Computed values

Compound	Functional	Remark	Phonon contribution to the entropy at room temperature [k_B per atom]	ZPVE [meV atom⁻¹]
a-Fe0.73P0.18Hf0.09	r²SCAN	a learned potential made the glass	3.55	38.5